Calculated properties

Sr2ZrSnO6 (Fm-3m) was studied in r²SCAN, where its average Sr Bader charge equals 1.65 e, its average Zr Bader charge equals 2.65 e, its average Sn Bader charge equals 2.60 e and its average O Bader charge equals -1.42 e. Within r²SCAN, Hg₄GeSTe₄ (I4mm, No. 107) is found to have a DOS near E_F (about ±0.2 eV) of 0.353 states/eV per atom. Within EAM (force field), NiW3 (Fm-3m) is found to have a volume of 15.1 Å^3/atom. BiPt₂BaAs (P2₁/m, No. 11) was studied in r²SCAN, where its free-carrier plasma frequency equals 3.45 eV, its RMS Fermi velocity equals 4.10 ×10⁵ m/s, its resistivity–mean free path product (ρλ) equals 19.2 ×10⁻¹⁶ Ω m², its minimum plasma frequency equals 2.52 eV, its maximum plasma frequency equals 4.24 eV and its figure of merit ρλ along the optimal transport axis equals 12.5 ×10⁻¹⁶ Ω m². Within r²SCAN, GaMn₄V₅ (P4/mmm, No. 123) is found to have a largest local spin moment inside an integration sphere of 2.77 Bohr magnetons. The (111) face of iron(III) phosphate (FePO₄) (Cmcm, No. 63) (terminated by half a plane of Fe over O) was studied in r2SCAN+U, where its surface energy σ equals 0.89 J/m2. Within r²SCAN, Ni₃CaP₂ (C2/m, No. 12) is found to have an incompressibility of 132 GPa. Within r²SCAN, silver aluminum diselenide (AgAlSe₂) (P3m1, No. 156) is found to have an rms vibrational amplitude of silver along a single axis at T = 298 K of 0.311 Å, an rms vibrational amplitude of aluminum along a single axis at T = 298 K of 0.115 Å and an rms vibrational amplitude of selenium along a single axis at T = 298 K of 0.099 Å. Within r2SCAN+U, V₃TiLi₂O₈ (R3̄m, No. 166) is found to have a calculated E_gap of 0.00 eV. Within r2SCAN+SOC, free holes in ScBiBa₂O₆ (Fm3̄m, No. 225) is found to have a Seebeck coefficient α for a doping density of 1e+18/cm³ at 600 K of 808 μV K⁻¹, a Seebeck coefficient α for a doping density of 1e+19/cm³ at 600 K of 610 μV K⁻¹, a Seebeck coefficient α for a doping density of 1e+20/cm³ at 600 K of 411 μV K⁻¹ and a Seebeck coefficient α for a doping density of 1e+21/cm³ at 600 K of 214 μV K⁻¹. AgPdY (I4mm, No. 107) was studied in r²SCAN, where its ε_2^inter(3 eV) equals 9.1 and its ε_2^inter(5 eV) equals 11. Au₂Ag₅ (I4/mmm, No. 139) ((100) in-plane biaxial strain of -2%) was studied in EAM (force field), where its energy relative to the unstrained structure equals 6.896 meV per atom and its half-trace of the in-plane stress tensor (compression negative) equals -3.275 GPa. Within HSE06+SOC, the Sn₀.₁₂₅Si₀.₈₇₅/Si heterojunction (substrate: Si(001)) is found to have an E_c(Si) - E_c(Sn0.125Si0.875) of 0.0326 eV, an E_v(Sn0.125Si0.875) - E_v(Si) of 0.490 eV, a calculated E_g(Sn0.125Si0.875) of 0.600 eV and a calculated E_g(Si) of 1.12 eV. Within r²SCAN, Au₃Sc₄Ge (R3̄m, No. 166) is found to have a C11 of 162 GPa, a C12 of 92.2 GPa, a C13 of 77.9 GPa and a C33 of 129 GPa. CaAg7Zn5 (Imm2) was studied in r²SCAN, where its formation energy per atom equals -0.15 eV atom⁻¹. Within r2SCAN+rVV10, Fmmm Cs2P3(111) on R-3m RbSmS2(0001) is found to have a work of interfacial separation of 0.325 J/m2, a minimum interfacial distance of 3.25 Å and an interface dipole potential of 1.92 eV.